## Hf28.5Al5.8O65.7 glass
r2SCAN with HSE06's shift results
remark: a learned potential made the glass
calculated Tauc band gap: 5.514 eV
optical constant n at 633 nm: 2.049

## amorphous Si82Al18 oxide
r2SCAN with HSE06's shift results
remark: a learned potential made the glass
calculated Tauc band gap: 7.107 eV
optical constant n at 633 nm: 1.476

## amorphous Hf36Ta33Si31 oxide
r2SCAN with HSE06's shift results
remark: a learned potential made the glass
calculated Tauc band gap: 5.031 eV
optical constant n at 633 nm: 1.883

## Ta24.1Si3.6Zn2.4O69.9 glass
r2SCAN with HSE06's shift results
remark: a learned potential made the glass
calculated Tauc band gap: 4.679 eV
optical constant n at 633 nm: 2.046

## (Hf0.67Ti0.33)O2 glass
r2SCAN with HSE06's shift results
remark: a learned potential made the glass
calculated Tauc band gap: 4.284 eV
optical constant n at 633 nm: 2.188

## Ti9.6Nb8.6Zr7.7Si6.1O68.1 glass
r2SCAN with HSE06's shift results
remark: a learned potential made the glass
calculated Tauc band gap: 4.301 eV
optical constant n at 633 nm: 2.145

## amorphous Ta81Pb19 oxide
r2SCAN with HSE06's shift results
remark: a learned potential made the glass
calculated Tauc band gap: 4.384 eV
optical constant n at 633 nm: 2.140

## amorphous Hf44Ba27Si20Al9 oxide
r2SCAN with HSE06's shift results
remark: a learned potential made the glass
calculated Tauc band gap: 5.714 eV
optical constant n at 633 nm: 1.821